Computed values

Hg2CdTe2Se [Cmc21, no. 36], electrons by r²SCAN with spin–orbit coupling (remark: The undoped crystal's own electrons and holes change the coefficient by 10 μV/K or more up to 10¹⁸ per cm³ at 300 K, up to 10¹⁸ at 600 K and up to 10¹⁹ at 900 K, and the second set's often at heavier doping and lower temperature too. Those values hang on the gap, and on giving electrons and holes the same relaxation time. r2SCAN can close a real gap. HSE06 gives these bands a gap of 0.25 eV) → Seebeck coefficient at 900 K and a carrier concentration of 1e+18 cm⁻³ -82 uV/K, Seebeck coefficient at 900 K and a carrier concentration of 1e+19 cm⁻³ -94 uV/K
YInTeO6 [P-31c, no. 163], holes by r²SCAN with spin–orbit coupling (remark: The holes are so heavy that they may hop rather than move in bands, which the calculation assumes) → Seebeck coefficient at 900 K and a carrier concentration of 1e+18 cm⁻³ 908 uV/K, Seebeck coefficient at 900 K and a carrier concentration of 1e+19 cm⁻³ 710 uV/K, Seebeck coefficient at 900 K and a carrier concentration of 1e+20 cm⁻³ 511 uV/K, Seebeck coefficient at 900 K and a carrier concentration of 1e+21 cm⁻³ 313 uV/K
HgZn3O4 [Pmn21], electrons by HSE06 with spin–orbit coupling → Seebeck coefficient at 900 K and a carrier concentration of 1e+18 cm⁻³ -430 uV/K, Seebeck coefficient at 900 K and a carrier concentration of 1e+19 cm⁻³ -238 uV/K, Seebeck coefficient at 900 K and a carrier concentration of 1e+20 cm⁻³ -90 uV/K
Sr6Se5 [C2/m, no. 12], electrons by r²SCAN with spin–orbit coupling (remark: The undoped crystal's own electrons and holes change the coefficient by 10 μV/K or more up to 10¹⁹ per cm³ at 600 K and up to 10²⁰ at 900 K, and the second set's often at heavier doping and lower temperature too. Those values hang on the gap, and on giving electrons and holes the same relaxation time. r2SCAN usually makes a gap too narrow. HSE06 gives these bands a gap of 0.71 eV) → Seebeck coefficient at 900 K and a carrier concentration of 1e+18 cm⁻³ -262 uV/K, Seebeck coefficient at 900 K and a carrier concentration of 1e+19 cm⁻³ -268 uV/K, Seebeck coefficient at 900 K and a carrier concentration of 1e+20 cm⁻³ -246 uV/K, Seebeck coefficient at 900 K and a carrier concentration of 1e+21 cm⁻³ -91 uV/K